Simulation summary

According to PET-OMAD-S (machine-learned potential), RbPt2Se3 (R-3m) has a unit cell volume (hexagonal axes) of 957.5 Å³ and a number of formula units Z of 6.
According to SevenNet-0 (machine-learned potential), alpha-quartz GeO2 (P3_221) has a unit cell volume of 128.9 Å³ and a number of atoms in the cell of 9.
At the DFT (r2SCAN) level, Hf2Pt2InSb (I-42d) shows a unit cell volume of 510.1 Å³, a number of atoms in the cell of 24 and a volume per atom of 21.25 Å³.
According to PET-OMat-S (machine-learned potential), Li2CN2 (I4/mmm) has a unit cell volume of 119.2 Å³, a number of atoms in the cell of 10 and a volume per atom of 11.92 Å³.
According to r2SCAN+D3(BJ)-ATM, V4InAlC2 (P-6m2) has a unit cell volume (8 atoms) of 99.39 Å³ and a volume per atom of 12.42 Å³.
According to DFT-PBE, AlB2-type ZrB2 (P6/mmm) has a unit cell volume (Z = 1) of 30.87 Å³.
At the DFT (r2SCAN) level, KPtGa6 (P4/nbm) shows a unit cell volume (16 atoms) of 348.5 Å³.
At the PET-OMAD-S (machine-learned potential) level, PtPd (I4_1/amd) shows a unit cell volume (Z = 4) of 117.7 Å³.
According to DFT-PBE, FeCoZnSi (F-43m) has a unit cell volume of 193.7 Å³ and a number of atoms in the cell of 16.
At the hybrid DFT (HSE06) level, CeNi (Pm-3m) shows a unit cell volume (Z = 1) of 38.44 Å³.
According to DFT (r2SCAN), ordered RbIn0.5Ga0.5F3 (R-3) has a unit cell volume (hexagonal axes) of 533.4 Å³ and a number of atoms in the cell of 30.
According to DFT (r2SCAN), Rb2Ba2IrO6 (C2/m) has a unit cell volume (Z = 2) of 453.4 Å³.
According to r2SCAN+D4, GaSiSe (R3m) has a unit cell volume (hexagonal axes, Z = 6) of 422.6 Å³.
At the rSCAN level, GeSi2O6 (C222) shows a unit cell volume of 262.1 Å³ and a number of formula units Z of 2.
At the SevenNet-l3i5 (machine-learned potential) level, MgCd2Zn3O6 (R3) shows a unit cell volume (hexagonal axes) of 497.5 Å³ and a number of formula units Z of 3.
According to DFT (r2SCAN), LaNb8O14 (Pbam) has a unit cell volume of 564.0 Å³ and a number of formula units Z of 2.
According to SevenNet-0 (machine-learned potential), FeRuCo6Ni6 (Amm2) has a unit cell volume of 311.1 Å³ and a number of formula units Z of 2.
At the PET-MAD-S 1.6 (machine-learned potential) level, ordered In0.5Al0.5BP2 (R3m) shows a unit cell volume (hexagonal axes) of 407.0 Å³ and a number of atoms in the cell of 24.
At the HSE06+D3 level, Hf2TiS6 (P-3m1) shows a unit cell volume of 194.9 Å³, a number of formula units Z of 1 and a volume per atom of 21.66 Å³.
At the DFT-PBEsol level, IrRhCo2 (R-3m) shows a unit cell volume (hexagonal axes) of 148.6 Å³ and a number of atoms in the cell of 12.
According to r2SCANh, Li2NbSbO6 (R-3) has a unit cell volume (hexagonal axes, 30 atoms) of 311.7 Å³ and a volume per atom of 10.39 Å³.
According to HSE06+D3, Cs2LiAlAs2 (Ibam) has a unit cell volume of 641.0 Å³, a number of formula units Z of 4 and a volume per atom of 26.71 Å³.
At the r2SCAN+rVV10 level, Rb4MgO3 (P2_1/c) shows a unit cell volume of 667.2 Å³ and a number of atoms in the cell of 32.
According to r2SCAN+D3(BJ)-ATM, BaMg2P2O8 (R-3) has a unit cell volume (hexagonal axes, 39 atoms) of 464.8 Å³ and a volume per atom of 11.92 Å³.